DFT results

B1 BaSe / RPBE / TO phonon frequency at Γ: 90.9 cm⁻¹ [lab value: zone-centre TO phonon = 100 cm⁻¹]
Hf3C2P in P-3m1 / RPA@r2SCAN / heat of formation: -1.14 eV per atom
calcium nickel gallium phosphide (Ca2Ni7GaP3) in I-4m2 / r2SCAN / width of the hyperbolic region: 0.18 eV / mean imaginary dielectric constant ε₂ due to interband transitions at wavelengths of 800 to 2500 nm: 33
Ni-Au compound Ni7Au in Fm-3m / r2SCAN / Ni spin moment magnitude (with SOC): 0.79 μB / total spin moment (SOC included): 5.20 μB per formula unit
lanthanum cobalt copper germanide (La2Co3CuGe4) in P-4m2 / r2SCAN / heat of formation: -0.54 eV per atom
Ba-Ca-Mg compound BaCaMg10 in Pmmm / r2SCAN / imaginary part of the dielectric constant due to interband transitions at 0.5 eV: 58 / imaginary part of the dielectric constant due to interband transitions at 0.75 eV: 41 / imaginary part of the dielectric constant due to interband transitions at 1 eV: 39 / imaginary part of the dielectric constant due to interband transitions at 1.25 eV: 35 / imaginary part of the dielectric constant due to interband transitions at 1.5 eV: 31 / imaginary part of the dielectric constant due to interband transitions at 2 eV: 15
scandium nickel germanide (ScNi2Ge3) in I4/mmm / r2SCAN / bulk modulus B: 127 GPa
P63/mmc La (0001) deposited on P6/mmm NdGa2 (0001) / r2SCAN+rVV10 / interface separation energy: 2.71 J m-2 / shortest film–substrate distance: 3.04 Å / contact potential Vc: -0.994 eV
Mo/3C-SiC (110) / r2SCAN with HSE06 band edges (remark: this method failed its lab check) / Schottky barrier Φn: 0.27 eV / Schottky barrier Φp: 1.95 eV [lab value: Mo on SiC (4H): Schottky barrier for electrons = 1.08 eV ((0001) face, n-type, as-deposited contact, C-V); Mo on SiC (6H): Schottky barrier for holes = 1.6 eV (300 K, p-type, I-V)]
La2GeI2 in P-3m1, at a temperature of 300 K / r2SCAN+rVV10 / 50% thermal conductivity accumulation frequency: 38 cm⁻¹ / 90% thermal conductivity accumulation frequency: 112 cm⁻¹
TiK2OSe2 in C2/m / r2SCAN+rVV10 (remark: elastically unstable) / elastic stiffness C46: -1.6 GPa
MgZrAuAg in F-43m / r2SCAN / atomic volume: 18.7 Å³/atom
Ni-Pt-Zn compound Ni2Pt3Zn in P4/mmm, (103) surface, outermost layer Ni2Pt3Zn, subsurface Ni2Pt3Zn / r2SCAN / site-projected magnetic moment of the outermost Ni atoms: 1.12 μB / site-projected magnetic moment of the outermost Pt atoms: 0.24 μB
Te-Sb-As glass (39 at.% Sb and 18 at.% As, balance Te) / r2SCAN+rVV10 (remark: a learned potential made the glass) / mass density (ρ): 5.803 g/cm3 / Young's modulus: 24.232 GPa / average coordination number: 2.713 / average bond length: 2.815 Å / formation energy per atom (E_form): 0.045 eV per atom
BaPt(CN)4·4H2O in C2/c / r2SCAN+rVV10 / G: 10.2 GPa / Young's modulus: 27.5 GPa / lateral contraction ratio ν: 0.35 / calculated density: 3.34 g/cm3 / B: 28.8 GPa / universal elastic anisotropy (AU): 0.91 [lab value: density = 3.05 g/cm³]
PON in Cc / r2SCAN / effective mass of conduction electrons along a direction inclined 9° to the reciprocal lattice vector a*: 0.70 m_e / effective mass of electrons along the crystallographic b axis: 0.99 m_e / electron effective mass in a direction tilted 9 degrees from the c axis: 1.2 m_e
Zr-Al compound Zr3Al in I4/mmm / r2SCAN / minimum zirconium–aluminum bond distance d_min: 3.04 Å / NN Zr–Zr separation: 3.04 Å
thorium ruthenium germanide (ThRu2Ge2) in I4/mmm / r2SCAN / number of 4s electrons per germanium atom in filled states: 1.3 / mean energy of the filled germanium 4s states measured from the Fermi level: -9.43 eV / number of 4p electrons per germanium atom in filled states: 2.7 / mean energy of the filled germanium 4p states measured from the Fermi level: -3.64 eV
ZrSi2O6 in C2/c, O_i, under the most favorable growth conditions for the defect / r2SCAN with HSE06 band edges / defect formation energy at the valence band maximum (q = +1): 1.30 eV / defect formation energy at the valence band maximum (q = 0): 2.86 eV / defect formation energy at the valence band maximum (q = -1): 6.11 eV / defect formation energy at the valence band maximum (q = -2): 9.86 eV
sodium lutetium fluoride (Na2LuF6) in P1 / r2SCAN / mean Bader basin volume V_Bader of Na: 8.1 Å^3 / mean Bader basin volume V_Bader of Lu: 10.9 Å^3 / mean Bader basin volume V_Bader of F: 13.3 Å^3
BaAg2AuZn in Imm2 / r2SCAN / G: 8.9 GPa / Young's modulus: 25.4 GPa / lateral contraction ratio ν: 0.42 / calculated density: 8.51 g/cm3 / B: 54.7 GPa / universal elastic anisotropy (AU): 1.4
AlB3P2Sb2 in Cmm2 / r2SCAN / electronic density of states near the Fermi level (within about 0.2 eV): 0.016 states/eV per atom
Cu2MgSnTe4 in I-42m, Mg on Cu's site / r2SCAN+rVV10 with HSE06 band edges / donor level (1+/0) above Ev: 0.90 eV / donor ionization energy (1+/0): 0.03 eV
C10H18N2O6 in P21 / r2SCAN+rVV10 / effective mass of electrons along the crystallographic b axis: 5.9 m_e